## SrV3O7 (Pnma)
r2SCAN+U results
conventional cell volume: 604.1 Å³
number of formula units Z: 4
volume per atom: 13.73 Å³

## B-Gd2O3
r²SCAN results
conventional cell volume (Z = 6): 433.8 Å³

## IBr2Cl (P21/m)
r2SCAN+rVV10 results
conventional cell volume (Z = 2): 258.7 Å³
volume per atom: 32.34 Å³

## SnO2 (P4_2/nmc)
PW91 results
conventional cell volume (Z = 2): 70.68 Å³
volume per atom: 11.78 Å³